Calculations on LiLu₂AuO₂Te₂ (P-4m2) with DFT (LDA) yield a cell volume (Z = 1) of 144.6 Å³.
With r2SCAN+SOC, we obtain for ZnZrPd₂ intermetallic (P6₃/mmc) a cell volume of 135.5 Å³ and a number of atoms in the cell of 8.
Calculations on CaAu₄Sb₂ (calcium gold antimonide) (R-3m) with DFT-PBEsol yield a cell volume (hexagonal axes) of 452.4 Å³ and a number of formula units Z of 3.
With GFN1-xTB (tight binding), we obtain for Ga2Al2NAs3 (Cm) a cell volume (Z = 2) of 316.0 Å³.
With r2SCAN+SOC, we obtain for KTaAs₂ (potassium tantalum arsenide) (I-42d) a cell volume (Z = 4) of 538.1 Å³.
With r2SCAN+rVV10, we obtain for WNbS2Te2 (Cm) a cell volume (12 atoms) of 271.2 Å³.
With DFT-PBEsol, we obtain for Zn₆S₂TeSe₃ (P1) a cell volume (Z = 1) of 264.9 Å³.
With r2SCAN+D3(BJ), we obtain for Zr₄N₄AtI₃ (P-1) a cell volume of 589.5 Å³ and a number of formula units Z of 2.
With DFT-r2SCAN, we obtain for TiNbMo intermetallic (Pmn2₁) a cell volume of 100.4 Å³ and a number of atoms in the cell of 6.
Calculations on AuAl₃₁As₃₁I (R3m) with r2SCANh yield a cell volume (hexagonal axes) of 4426 Å³, a number of atoms in the cell of 192 and a volume per atom of 23.05 Å³.
With DFT-r2SCAN, we obtain for CaRu₂Si (calcium ruthenium silicide) (R-3m) a cell volume (hexagonal axes, Z = 9) of 604.1 Å³ and a volume per atom of 16.78 Å³.
With DFT-r2SCAN, we obtain for Ca₂Ni₃Rh intermetallic (R-3m) a cell volume (hexagonal axes) of 281.2 Å³ and a number of formula units Z of 3.